First-principles data

* CeHf3N4 (I4/mmm): r2SCAN meta-GGA volume of the conventional unit cell (Z = 2) 202.2 Å³, volume per atom 12.64 Å³
* LiRuF6 (R-3, rhombohedral): AM05 volume of the conventional unit cell (hexagonal axes, Z = 3) 313.2 Å³
* Li6SiWTe8 (P-42m): GGA-PBE volume of the conventional unit cell (16 atoms) 584.9 Å³, volume per atom 36.55 Å³
* Mg4Bi2O (I4/mmm, tetragonal): r2SCAN meta-GGA volume of the conventional unit cell 284.1 Å³, number of formula units Z 2, volume per atom 20.29 Å³
* HgSbP (Cm, monoclinic): r2SCAN+D3(BJ) volume of the conventional unit cell (6 atoms) 168.8 Å³, volume per atom 28.14 Å³
* NiZnAsBr (P-3m1, trigonal): r2SCAN+rVV10 volume of the conventional unit cell 164.2 Å³, number of atoms in the cell 8
* ZnF2 (P6222, hexagonal): CHGNet 0.3.0 (machine-learned potential) volume of the conventional unit cell 201.2 Å³, number of atoms in the cell 9
* Sc6Ir5 (Immm): r2SCAN meta-GGA volume of the conventional unit cell 392.6 Å³, number of atoms in the cell 22
* Co2IrZn (P4/mmm, tetragonal): HSE06 hybrid DFT volume of the conventional unit cell (Z = 1) 52.73 Å³
* MgCl2 (Pnnm): r2SCAN+D3(BJ)-ATM volume of the conventional unit cell (Z = 2) 127.9 Å³, volume per atom 21.32 Å³
* UTa4N5 (P63/mmc): r2SCAN meta-GGA volume of the conventional unit cell 226.0 Å³, number of atoms in the cell 20, volume per atom 11.30 Å³
* CsAgSnTe3 (C2/c, monoclinic): r2SCAN+rVV10 volume of the conventional unit cell (Z = 16) 3756 Å³